crystal	space group	functional	unit cell volume [Å³]	number of atoms in the cell
ordered Sr0.8Ba0.2Te	#139	DFT (PBEsol)	746.1	20